[r2SCAN] Ni6Ir in Cmcm: unit cell volume (Z = 4) = 312.2 Å³
[r²SCAN+U] barium indium plutonium oxide (Ba3In2PuO9) in P-3m1: unit cell volume = 229.8 Å³, number of formula units Z = 1
[MS-PBEl] La6LuSe8 in Fm-3m: unit cell volume (Z = 4) = 1779 Å³
[PET-OMat-S (machine-learned potential)] La-Zn-Sn compound La2Zn2Sn in Immm: unit cell volume (10 atoms) = 259.3 Å³
[r2SCAN] Sm-Cu-Bi compound Sm5CuBi3 in P63/mcm: unit cell volume (Z = 2) = 507.2 Å³
[PET-OMAD-S (machine-learned potential)] Ru-Cu-Al compound Ru2CuAl in P4/mmm: unit cell volume (4 atoms) = 51.00 Å³, volume per atom = 12.75 Å³
[SOGGA] NbVRh2Pt2Zn2 in C222: unit cell volume = 223.8 Å³, number of formula units Z = 2
[HSE06] Cs4TlPb2SbF12 in R-3: unit cell volume (hexagonal axes, Z = 6) = 2756 Å³, volume per atom = 22.97 Å³
[PET-OMat-S (machine-learned potential)] 9R-BaRuO3: unit cell volume (hexagonal axes) = 638.9 Å³, number of formula units Z = 9, volume per atom = 14.20 Å³
[PET-OMat-S (machine-learned potential)] scandium zirconium carbide (Sc2Zr3C4) in C2/m: unit cell volume = 262.3 Å³, number of atoms in the cell = 18
[PBEsol] Cs2ZrI6 in Fm-3m: unit cell volume = 1536 Å³, number of atoms in the cell = 36, volume per atom = 42.66 Å³
[RPBE] Hf2SnC MAX phase: unit cell volume = 143.2 Å³, number of atoms in the cell = 8
[r²SCAN+rVV10] palladium mercury arsenide (PdHg8As15) in P1: unit cell volume (Z = 1) = 597.4 Å³
[PBEsol] Y4SbS3 in I4/mmm: unit cell volume = 361.8 Å³, number of atoms in the cell = 16
[PBE] rock-salt ScN: unit cell volume = 92.23 Å³, number of atoms in the cell = 8
[r²SCAN+rVV10] molybdenum cadmium arsenide (MoCd11As24) in P2: unit cell volume (36 atoms) = 891.0 Å³, volume per atom = 24.75 Å³
[r2SCAN] platinum niobium nitride (Pt2Nb4N3) in R-3m: unit cell volume (hexagonal axes) = 341.0 Å³, number of formula units Z = 3
[PBEsol] Sr4ZnCd in P4/nmm: unit cell volume = 440.9 Å³, number of formula units Z = 2, volume per atom = 36.74 Å³
[PBEsol] Hg5S2Te3 in I-4m2: unit cell volume = 612.9 Å³, number of atoms in the cell = 20, volume per atom = 30.65 Å³
[HSEsol] lithium ytterbium selenide (LiYbSe2) in R-3m: unit cell volume (hexagonal axes, 12 atoms) = 257.1 Å³
[GAM] hafnium zirconium vanadium nitride (HfZr2VN4) in Pmmm: unit cell volume = 92.71 Å³, number of formula units Z = 1
[PBEsol] Ni8Sb2P in C2/m (remark: doubtful: it relaxed to a cell whose proportions differ from the given one's by over 8%): unit cell volume (22 atoms) = 271.4 Å³, volume per atom = 12.33 Å³
[PET-OMat-S (machine-learned potential)] L12 ScGa3: unit cell volume = 70.13 Å³, number of atoms in the cell = 4
[r2SCAN] Ba-Sr-Ca-In compound BaSr2CaIn4 in R-3m: unit cell volume (hexagonal axes, 24 atoms) = 804.5 Å³
[r²SCAN+rVV10] Mg7S2Se3Te2 in R3m: unit cell volume (hexagonal axes, 42 atoms) = 1130 Å³
[r2SCAN] manganese cobalt copper germanide (MnCoCuGe2) in Pmma: unit cell volume (10 atoms) = 135.0 Å³
[r²SCAN+rVV10] beta-BaZn2As2 in I4/mmm: unit cell volume (10 atoms) = 226.5 Å³
[EAM (force field)] Au-Al compound Au3Al in I4/mmm: unit cell volume (Z = 2) = 135.6 Å³, volume per atom = 16.95 Å³
[EAM (force field)] bcc Mo: unit cell volume (2 atoms) = 31.26 Å³
[HSE06] calcium palladium platinum hydride (Ca2PdPtH8) in C2/m: unit cell volume = 261.7 Å³, number of formula units Z = 2
[r²SCAN+D3(BJ)] Sb4Se3 in R-3m: unit cell volume (hexagonal axes, 21 atoms) = 596.1 Å³
[r²SCAN+rVV10] BeCN2 in Cc: unit cell volume = 143.2 Å³, number of formula units Z = 4, volume per atom = 8.950 Å³